Computed values

Li17RhTa18O36 [P-3m1] by HSEsol → volume of the conventional unit cell 678.2 Å³, number of atoms in the cell 72
LaLu3Te2SeS [Pm] by PBEsol → volume of the unit cell 196.8 Å³, number of formula units Z 1